Simulation summary

hexagonal U$_2$Fe$_3$Sn (P6$_3$/mmc); PBEsol (remark: doubtful); volume of the unit cell 188.4 Å³; number of atoms in the cell 12
tetragonal Cu$_2$BiScSe$_4$ (I-42m); MS2; volume of the unit cell (16 atoms) 410.6 Å³
triclinic C$_7$H$_7$Cl$_2$CuN$_7$ (P-1); r2SCAN+D3(BJ); cell volume V (48 atoms) 564.5 Å³; volume per atom 11.76 Å³
rhombohedral ordered Mg$_{0.2}$Hg$_{0.6}$Zn$_{0.2}$Te (R3m); r2SCAN; cell volume V (hexagonal axes, 30 atoms) 1013 Å³
orthorhombic Pd$_5$PtSn$_2$ (Pbam); r2SCAN; cell volume 257.0 Å³; number of atoms in the cell 16
orthorhombic Ni$_2$Si (dinickel silicide) (Pnma); r2SCAN+rVV10; volume of the conventional unit cell (Z = 4) 126.8 Å³
orthorhombic Sn$_2$PbZnSeTe$_3$ (Amm2); PET-MAD-S 1.6 (machine-learned potential); volume of the conventional unit cell (16 atoms) 511.4 Å³
rhombohedral BeCu$_4$S$_5$ (R3m); PET-OMat-S (machine-learned potential); unit cell volume (hexagonal axes, Z = 3) 509.7 Å³
LiVRuSi (F-43m); r2SCAN; cell volume 199.2 Å³; number of formula units Z 4
orthorhombic Ba$_5$Mg$_2$Sb$_5$F (Cmcm); r2SCAN+rVV10; unit-cell volume (Z = 4) 1776 Å³
trigonal RhCu$_3$Al$_6$ (P3m1); HSE06; volume of the unit cell (10 atoms) 149.5 Å³
monoclinic Rb$_2$Te$_5$ (C2/m); LDA; unit cell volume 501.4 Å³; number of atoms in the cell 14